Computed values

At the r2SCAN meta-GGA level, Cu10Sb3 with Ni substituted for 4 of the 20 Cu atoms shows a relative volume of formation of -13.2 %, an enthalpy of formation from the elements of 0.0331 eV/atom and an energy above competing phases of 0.11 eV/atom.
At the r2SCAN meta-GGA level, Cu3Al with 9 of 18 Cu atoms replaced by Ni and 2 of 6 Al atoms by Bi (remark: it fails the test of stability) shows a relative volume of formation of -10.9 %, an enthalpy of formation from the elements of -0.124 eV/atom and an energy above competing phases of 0.13 eV/atom.
According to r2SCAN meta-GGA, Au5Sn with 6 of 20 Au atoms replaced by Ni and 2 of 4 Sn atoms by Pb (remark: it fails the test of stability) has a relative volume of formation of -4.52 %, an enthalpy of formation from the elements of 0.0654 eV/atom and an energy above competing phases of 0.13 eV/atom.
At the r2SCAN meta-GGA level, AuZn with 5 of 10 Au atoms replaced by Pt and 1 of 10 Zn atoms by In (remark: it fails the test of stability) shows a relative volume of formation of -4.29 %, an enthalpy of formation from the elements of -0.393 eV/atom and an energy above competing phases of 0.038 eV/atom.
At the r2SCAN meta-GGA level, Ag3Sn with 4 of 18 Ag atoms replaced by Au and 1 of 6 Sn atoms by Zn shows a relative volume of formation of -4.68 %, an enthalpy of formation from the elements of -0.0438 eV/atom and an energy above competing phases of 0.033 eV/atom.
At the r2SCAN meta-GGA level, PtPb2 shows a relative volume of formation of -7.93 %, an enthalpy of formation from the elements of -49.5 kJ/mol, an energy above competing phases of 16.5 kJ/mol, a Young modulus of 45.9 GPa, a bulk modulus (K) of 83 GPa and a modulus of rigidity of 16 GPa.
At the r2SCAN meta-GGA level, AuSn with In substituted for 3 of the 10 Sn atoms shows a relative volume of formation of 1.37 %, an enthalpy of formation from the elements of -0.2277 eV/atom and an energy above competing phases of -0.0171 eV/atom.
At the r2SCAN meta-GGA level, CuGa2 with 2 of 7 Cu atoms replaced by Zn and 7 of 14 Ga atoms by Al (remark: it fails the test of stability) shows a relative volume of formation of -0.772 %, an enthalpy of formation from the elements of -0.0576 eV/atom and an energy above competing phases of 0.057 eV/atom.
At the r2SCAN meta-GGA level, Cu5Sn4 with Au on 3 of 15 Cu sites shows a relative volume of formation of -4.59 %, an enthalpy of formation from the elements of -0.0599 eV/atom and an energy above competing phases of 0.021 eV/atom.
At the r2SCAN meta-GGA level, Ni3Sn with Au substituted for 5 of the 18 Ni atoms (remark: it fails the test of stability) shows a relative volume of formation of -12.8 %, an enthalpy of formation from the elements of -0.0776 eV/atom and an energy above competing phases of 0.088 eV/atom.
According to r2SCAN meta-GGA, crystalline Ni2Ga3 has a relative volume of formation of -13.6 %, an enthalpy of formation from the elements of -206.0 kJ/mol, an energy above competing phases of -20.0 kJ/mol, a Young modulus of 196 GPa, a bulk modulus (K) of 144 GPa and a modulus of rigidity of 77 GPa.
According to r2SCAN meta-GGA, crystalline Co2Al9 has a relative volume of formation of -1.75 %, an enthalpy of formation from the elements of -307 kJ/mol, an energy above competing phases of -25 kJ/mol, a Young modulus of 203 GPa, a bulk modulus (K) of 116 GPa and a modulus of rigidity of 84 GPa.
According to r2SCAN meta-GGA, Cu3Al with Ag substituted for 9 of the 18 Cu atoms (remark: it fails the test of stability) has a relative volume of formation of -2.32 %, an enthalpy of formation from the elements of -0.0681 eV/atom and an energy above competing phases of 0.078 eV/atom.
According to r2SCAN meta-GGA, Au3In with Al substituted for 3 of the 6 In atoms (remark: it fails the test of stability) has a relative volume of formation of -2.35 %, an enthalpy of formation from the elements of -0.177 eV/atom and an energy above competing phases of 0.025 eV/atom.
At the r2SCAN meta-GGA level, crystalline Pt3Sn shows a relative volume of formation of -11.2 %, an enthalpy of formation from the elements of -164.0 kJ/mol, an energy above competing phases of -34.8 kJ/mol, a Young modulus of 179 GPa, a bulk modulus (K) of 222 GPa and a modulus of rigidity of 66 GPa.
According to r2SCAN meta-GGA, crystalline Ni2In has a relative volume of formation of -13.8 %, an enthalpy of formation from the elements of -2.994 kJ/mol, an energy above competing phases of 39 kJ/mol, a Young modulus of 90.1 GPa, a bulk modulus (K) of 155 GPa and a modulus of rigidity of 32 GPa.
At the r2SCAN meta-GGA level, PdSn3 with Pt substituted for 4 of the 8 Pd atoms shows a relative volume of formation of -6.27 %, an enthalpy of formation from the elements of -0.324 eV/atom and an energy above competing phases of 0.033 eV/atom.
At the r2SCAN meta-GGA level, crystalline PtSb shows a relative volume of formation of -10.86 %, an enthalpy of formation from the elements of -82.82 kJ/mol, an energy above competing phases of 1.34 kJ/mol, a Young modulus of 93.800 GPa, a bulk modulus (K) of 137.1 GPa and a modulus of rigidity of 33.8 GPa.
At the r2SCAN meta-GGA level, CuSn with Au on 4 of 10 Cu sites shows a relative volume of formation of -2.15 %, an enthalpy of formation from the elements of -0.1199 eV/atom and an energy above competing phases of -0.0067 eV/atom.
At the r2SCAN meta-GGA level, Fe3Sn2 with Ni substituted for 1 of the 12 Fe atoms shows a relative volume of formation of -8.85 %, an enthalpy of formation from the elements of 0.000118 eV/atom and an energy above competing phases of 0.029 eV/atom.
At the r2SCAN meta-GGA level, Ag9In4 with 7 of 36 Ag atoms replaced by Au and 3 of 16 In atoms by Sn shows a relative volume of formation of -5.59 %, an enthalpy of formation from the elements of -0.0823 eV/atom and an energy above competing phases of 0.041 eV/atom.
According to r2SCAN meta-GGA, Ni2In with 2 of 16 Ni atoms replaced by Cu and 2 of 8 In atoms by Sb has a relative volume of formation of -16.15 %, an enthalpy of formation from the elements of -0.0595 eV/atom and an energy above competing phases of 0.0942 eV/atom.
At the r2SCAN meta-GGA level, Pd3In with Zn on 1 of 6 In sites shows a relative volume of formation of -8.86 %, an enthalpy of formation from the elements of -0.4812 eV/atom and an energy above competing phases of 0.0067 eV/atom.
According to r2SCAN meta-GGA, Cu2Al3 with Ni on 2 of 8 Cu sites and Ga on 1 of 12 Al sites has a relative volume of formation of 0.387 %, an enthalpy of formation from the elements of -0.316 eV/atom and an energy above competing phases of -0.0094 eV/atom.
According to r2SCAN meta-GGA, crystalline Au2Pb has a relative volume of formation of -2.11 %, an enthalpy of formation from the elements of -17.88 kJ/mol, an energy above competing phases of -6.0 kJ/mol, a Young modulus of 58.3 GPa, a bulk modulus (K) of 93 GPa and a modulus of rigidity of 21 GPa.
At the r2SCAN meta-GGA level, crystalline Pd8Al21 shows a relative volume of formation of -0.81 %, an enthalpy of formation from the elements of -1568.3 kJ/mol, an energy above competing phases of -5.5 kJ/mol, a Young modulus of 153.500 GPa, a bulk modulus (K) of 125.1 GPa and a modulus of rigidity of 59.2 GPa.
At the r2SCAN meta-GGA level, Cu3Sb with Ga on 2 of 6 Sb sites shows a relative volume of formation of -11.5 %, an enthalpy of formation from the elements of 0.0304 eV/atom and an energy above competing phases of 0.069 eV/atom.
At the r2SCAN meta-GGA level, Ag3Sn with Cu substituted for 9 of the 18 Ag atoms (remark: it fails the test of stability) shows a relative volume of formation of -6.57 %, an enthalpy of formation from the elements of 0.0440 eV/atom and an energy above competing phases of 0.0700 eV/atom.
At the r2SCAN meta-GGA level, Cu9Al4 with 4 of 36 Cu atoms replaced by Au and 6 of 16 Al atoms by Zn shows a relative volume of formation of -2.64 %, an enthalpy of formation from the elements of -0.183 eV/atom and an energy above competing phases of 0.013 eV/atom.
According to r2SCAN meta-GGA, Ag3Sn with In substituted for 1 of the 6 Sn atoms has a relative volume of formation of -5.37 %, an enthalpy of formation from the elements of -0.0205 eV/atom and an energy above competing phases of -0.0019 eV/atom.
According to r2SCAN meta-GGA, Au9In4 with Zn substituted for 4 of the 36 Au atoms (remark: it fails the test of stability) has a relative volume of formation of -2.38 %, an enthalpy of formation from the elements of -0.174 eV/atom and an energy above competing phases of 0.033 eV/atom.
According to r2SCAN meta-GGA, crystalline CoSn has a relative volume of formation of -13.1 %, an enthalpy of formation from the elements of -2.34 kJ/mol, an energy above competing phases of -1.94 kJ/mol, a Young modulus of 207 GPa, a bulk modulus (K) of 144 GPa and a modulus of rigidity of 82 GPa.